Computed values

With r2SCAN, we obtain for CaLa2Cu2O7 (#139) an average Bader volume of Ca of 12.3 Å^3, an average Bader volume of La of 17.6 Å^3, an average Bader volume of Cu of 7.1 Å^3 and an average Bader volume of O of 12.2 Å^3.
With r2SCAN, we obtain for Cu2PdGeS4 (#121) an average Bader volume of Cu of 13.3 Å^3, an average Bader volume of Pd of 19.6 Å^3, an average Bader volume of Ge of 13.1 Å^3 and an average Bader volume of S of 22.3 Å^3.